Computed values

r²SCAN+rVV10 predicts that monoclinic Ge2HfSe2Te2 (space group C2/m, monoclinic) has a cell volume (14 atoms) of 396.8 Å³ and a volume per atom of 28.34 Å³.
HSE03 gives Sc2Re2BC2 (space group P1) a volume of the unit cell (14 atoms) of 181.0 Å³.
PBEsol gives AlBNAs (space group R3m) a cell volume (hexagonal axes) of 148.6 Å³ and a number of formula units Z of 3.
r²SCAN predicts that trigonal mercury tin sulfide HgSnS (space group P3m1, trigonal) has a volume of the unit cell (3 atoms) of 82.12 Å³.
PBE predicts that trigonal Ga3PAs2 (space group P3m1, trigonal) has a unit cell volume (Z = 1) of 139.3 Å³.
r²SCAN gives VGaRu2 (space group P4/mmm) a unit-cell volume of 53.41 Å³ and a number of formula units Z of 1.
r²SCAN gives orthorhombic CaCo2In5 intermetallic (space group Immm, orthorhombic) a unit cell volume (Z = 2) of 349.4 Å³.
r²SCAN predicts that Pd5AuTe (space group P4/mmm) has a unit cell volume of 120.5 Å³ and a number of atoms in the cell of 7.